Simulation summary

We ran r2SCAN meta-GGA on Ca2Sn3O8 (C2/m, no. 12) and found that its high-frequency dielectric constant ε∞ (r2SCAN) is 3.44. When GaSnSbO6 (P42nm) is calculated with r2SCAN meta-GGA, the high-frequency dielectric constant ε∞ (r2SCAN) is 4.08. We ran r2SCAN meta-GGA on W(TeO3)3 (P6_3, no. 173) and found that its high-frequency dielectric constant ε∞ (r2SCAN) is 5.82. We ran r2SCAN meta-GGA on Cd(C5H3O2N2)(N3) (P2_1/c, no. 14) and found that its high-frequency dielectric constant ε∞ (r2SCAN) is 2.91.